Computed values

tetragonal Ag1 Al2 Cu1 S4 (space group I-4) | PBEsol | unit cell volume (Z = 2) 309.0 Å³